Computed values

crystal; symmetry; system; functional; remark; magnetic moment per atom [μB per atom]
CuZnAsSe₄; I4̄, tetragonal; -; r2SCAN+rVV10; -; 0.0
Cs₂Cd₆As₅; Imm2, orthorhombic; -; r²SCAN; -; 0.0
Ruddlesden-Popper Sr₂ZrO₄; -; -; r2SCAN+rVV10; -; 0.0
Cu3SiBS5; P1; -; r2SCAN+rVV10; -; 0.0
scrutinyite (PbO₂); -; -; r2SCAN+rVV10; -; 0.0
MgFe₆P₄; P6̄m2, hexagonal; -; r²SCAN; -; 0.0
MnSe₂ (001) surface; Pa3̄, cubic; 11.6 Å slab; LDA; not the ground state; 0.7
MnCo₂NiC; P4/mmm, tetragonal; -; r²SCAN; -; 1.5
ZrTi2; P63/mmc; -; PBE; -; 0.4
RhTeBr; P2/m; -; r2SCAN+rVV10; -; 0.0
CaAlSiH; P3m1, trigonal; -; r²SCAN; -; 0.0
half-Heusler ErPdBi; -; -; PBE; 4f moments left out; 0.0
Li₅Hg₂As₃Se₁₂; I4̄, tetragonal; -; PBEsol; -; 0.0
Li2Mn2Fe7Ge9; Cmmm; -; r²SCAN; -; 0.4
LaMo₄C₄; I4/m, tetragonal; -; r²SCAN; -; 0.0
TlAsSe2; P21; -; r²SCAN; -; 0.0